Calculated properties

| Crystal | Symmetry | System | Method | Remark | Result |
|---|---|---|---|---|---|
| K6Ti2O7 | P21/c | (10-2) surface | r2SCAN meta-GGA | - | surface ionization energy 3.92 eV |
| Nd3Os2O10 | C2/m | - | r2SCAN meta-GGA | 4f levels left out | states at Fermi level with spin-orbit coupling 0.22 per eV per atom |
| AlIrBr6 | C2 | at 300 K | r2SCAN+rVV10 | - | frequency below which heat is carried (50%) 37 cm-1; frequency below which heat is carried (90%) 80 cm-1 |
| VIr/CdTe (001) | - | - | r2SCAN with HSE06 band edges | this method failed its lab check | electron barrier 0.47 eV; hole barrier 0.77 eV |
| ordered scheelite-type Bi$_3$FeMo$_2$O$_{12}$ | - | - | r2SCAN meta-GGA | - | cohesive energy 4.94 eV per atom |
| monoclinic Na$_3$YPa$_2$Se$_6$ | No. 12 | - | r2SCAN+rVV10 | - | volume 25.6 Å³/atom |
| Hf3Sn2O8 | Pc | - | r2SCAN meta-GGA | - | magnetic moment 0.00 μB/atom |
| ScNb3C4 | Cmmm | - | r2SCAN meta-GGA | - | resistivity times mean free path along worst axis 14.0 ×10⁻¹⁶ Ω m² |
| tetragonal LiIn$_2$Bi | No. 123 | - | r2SCAN meta-GGA | - | volume 25.1 Å³/atom |
| monoclinic Na$_2$Mn$_2$GeS$_6$ | No. 12 | - | r2SCAN shifted to the HSE06 gap | - | refractive index at 589 nm (at 30° from c) 2.24; refractive index at 589 nm (at 49° from a) 2.73; refractive index at 589 nm (along b) 3.21 |
| monoclinic CaAg$_3$Au$_2$ | No. 12 | - | r2SCAN meta-GGA | - | states at the Fermi level 0.28 per eV per atom |
| orthorhombic ZnAlON | No. 29 | - | r2SCAN meta-GGA | - | electron Frohlich coupling 0.946; electron polaron binding 77 meV; electron polaron mass 0.37 m_e; hole Frohlich coupling 2.30; hole polaron binding 194 meV; mean longitudinal polar phonon 81 meV |
| tetragonal BaMn$_2$As$_2$ | No. 139 | - | vdW-DF3-opt2 | - | volume 21.6 Å³/atom |
| monoclinic Rb$_3$UPu$_2$Te$_6$ | No. 12 | - | HSE06 hybrid DFT | - | theoretical band gap 1.21 eV |
| orthorhombic CuC$_4$N$_3$ | No. 46 | - | r2SCAN+D3(BJ) | doubtful: it relaxed to a cell whose proportions differ from the given one's by over 8% | formation energy 0.37 eV/atom |
| monoclinic LaCoC$_2$ | No. 9 | - | r2SCAN meta-GGA | may be too low, without LO-TO splitting | highest phonon frequency 1346 cm-1 |